Calculated properties

Compound; Space group; Case; Method; WGP extinction ratio at 193 nm [dB]; Transmission of the wire grid at 193 nm [%]
LiBi; Fm3̄m; -; Meep, on r²SCAN+rVV10; 9.8; 24
Sb₄Se₃; R3̄m; -; Meep, on r²SCAN+rVV10; 6.5; 21
BaAuIn2Sn; I4mm; -; Meep, on r²SCAN+rVV10; 6.6; 23
CuV₂O₆ (copper metavanadate); P1̄; gap: G0W0, wavelength: 193, period: 100, width: 30, height: 150; Meep, on r²SCAN+U with the gap of VASP's G0W0 from r²SCAN; 29.2; 27